DFT results

PBEsol+DMFT at 600 K, paramagnetic gives MnGe(BO3)2 (R-3, No. 148) (double counting: following, kelvin: 600) a paramagnetic bandgap E_g calculated with DMFT of 4.6 eV, a largest long-lived local moment along one axis in paramagnetic DMFT of 4.9 μ_B and a largest equal-time local moment along one axis in DMFT of 4.89 μ_B.